Task: estimate the PBE+U result for Gd2NiPtO6 (#14).
Answer: unit cell volume 241.2 Å³ and number of formula units Z 2